{"compound": "tetragonal YRhAu2", "space_group": "I4/mmm", "method": "r²SCAN", "C11 [GPa]": 188, "C12 [GPa]": 132, "C13 [GPa]": 110, "C33 [GPa]": 190, "C44 [GPa]": 65.6, "C66 [GPa]": 74.6}
{"compound": "tetragonal Hf3SiO8", "space_group": "I-42m", "system": "vacant O site (VO), most favourable growth environment for this defect, position 8i, (x, y, z) = (0.2, 0.2, 0.42)", "method": "r2SCAN with HSE06 band edges", "E_form at the VBM (q = +2) [eV]": -6.26, "E_form at the VBM (q = +1) [eV]": -1.68, "E_form at the VBM (q = 0) [eV]": 1.62, "E_form at the VBM (q = -1) [eV]": 7.15, "E_form at the VBM (q = -2) [eV]": 12.96}
{"compound": "tetragonal Fr2WF6", "space_group": "I4/mmm", "method": "r2SCAN+U", "tungsten 5d occupation number per atom": 3.3, "mean energy of the filled tungsten 5d states measured from the valence band edge [eV]": -3.99, "fluorine 2p occupation number per atom": 5.6, "mean energy of the filled fluorine 2p states measured from the valence band edge [eV]": -4.81}
{"compound": "orthorhombic Ca3GaAlGe2", "space_group": "Imm2", "method": "r²SCAN", "C11 [GPa]": 136, "C12 [GPa]": 17.9, "C13 [GPa]": 25.7, "C22 [GPa]": 87.0, "C23 [GPa]": 23.5, "C33 [GPa]": 119}
{"compound": "cubic Ti3AlC", "space_group": "Pm-3m", "system": "under uniaxial strain of +2.25% in the [110] direction, other dimensions fixed", "method": "r²SCAN", "minimum optical phonon frequency ω_min at the Γ point (imaginary modes negative) [cm-1]": 209.4}
{"compound": "monoclinic Ni3ZnB2 (100)", "space_group": "C2/m", "system": "outermost layer Ni, subsurface B", "method": "r²SCAN", "γ_surf [J/m2]": 2.3}
{"compound": "orthorhombic Y6AsPSb4", "space_group": "Cmmm", "method": "HSE", "near-Fermi-level density of states (DOS, window half-width ≈ 0.4 eV) [states/eV per atom]": 0.084, "GH [GPa]": 44.68, "aggregate Young's modulus Y (VRH) [GPa]": 110.2, "ΔE_mix vs. I4/mmm Y3PSb2 and I4/mmm Y3AsSb2 [meV/atom]": 0.872, "Poisson's ratio (Voigt–Reuss–Hill average)": 0.234, "polycrystalline P-wave velocity [km s⁻¹]": 4.775}
{"compound": "monoclinic BaLaCdTaO6", "space_group": "Cm", "method": "HSE", "calculated band gap Eg [eV]": 5.3}
{"compound": "rhombohedral K3Bi3TiS8", "space_group": "R-3m", "method": "r2SCAN+rVV10", "potassium 3p occupation number per atom": 6.0, "mean energy of the filled potassium 3p states measured from the valence band edge [eV]": -13.30, "bismuth 6s occupation number per atom": 2.0, "mean energy of the filled bismuth 6s states measured from the valence band edge [eV]": -9.76, "bismuth 6p occupation number per atom": 2.1, "titanium 3d occupation number per atom": 2.5}
{"compound": "orthorhombic CuMg5O6", "space_group": "Pmma", "method": "r2SCAN+U", "remark": "the magnetic order is undecided", "magnetic moment per atom [μ_B/atom]": 0.1}
{"compound": "triclinic C4H5AgN4S2", "space_group": "P-1", "system": "CB electrons", "method": "HSE06 + SOC", "Seebeck coefficient (1e+18 cm⁻³ doping, 600 K) [μV K⁻¹]": -716, "Seebeck coefficient (1e+19 cm⁻³ doping, 600 K) [μV K⁻¹]": -518, "Seebeck coefficient (1e+20 cm⁻³ doping, 600 K) [μV K⁻¹]": -319, "Seebeck coefficient (1e+21 cm⁻³ doping, 600 K) [μV K⁻¹]": -114}
{"compound": "KBiGeTe3", "space_group": "P3m1", "method": "r2SCAN + SOC", "VB spin splitting [meV]": 140, "conduction-band spin splitting [meV]": 0.00, "k-linear conduction-band spin-splitting coefficient [eV Å]": 0.15}